Simulation summary

Crystal  Space group  Case  Theory  Result
SrCa2As2  P-3m1  -1.2% biaxial strain in the (0001) plane  r²SCAN  lowest q = 0 optical phonon frequency ν_opt (minus sign if imaginary) 98.23 cm⁻¹; mean clamped-ion dielectric constant 6.393; long-wavelength index of refraction (isotropic average) 2.528
Br6Cl2FeLi6  I4/mmm  -  HSE06  maximum absolute local magnetic moment on Fe (atomic-sphere integration) 3.64 μB
B-type samaria  -  -  r²SCAN  stiffness coefficient c11 177 GPa; stiffness coefficient c12 129 GPa; stiffness coefficient c13 79.7 GPa; stiffness coefficient c22 256 GPa; stiffness coefficient c23 99.9 GPa; stiffness coefficient c33 281 GPa
V2PtN  P63/mmc  -  r²SCAN  largest local spin moment inside an integration sphere 0.43 μB
BaCeCuSSe2  Cmcm  -  r2SCAN+rVV10  shortest Cu–S bond length 2.46 Å; shortest Cu–Se bond length 2.46 Å; shortest Ce–S bond length 2.81 Å; shortest Ba–S bond length 3.18 Å
CaCuTe3Y  P2_1/m  -  r2SCAN+rVV10  convex hull distance ΔE_hull 18 meV/atom; atomisation energy per atom 4.38 eV atom⁻¹; density 5.49 g/cc; ΔHf (incl. SOC) -1.333 eV atom⁻¹
PbGeSi4N8  Pm  -  MACE-MPA-0 (machine-learned potential)  atomic volume 12.0 Å³ per atom
Sc2RuSnC  P4/mmm  -  r²SCAN  3d-projected local density of states at the Fermi level per eV per scandium atom 0.50; 4d-projected local density of states at the Fermi level per eV per ruthenium atom 0.89; 5s-projected local density of states at the Fermi level per eV per tin atom 0.046; 5p-projected local density of states at the Fermi level per eV per tin atom 0.27; 2p-projected local density of states at the Fermi level per eV per carbon atom 0.23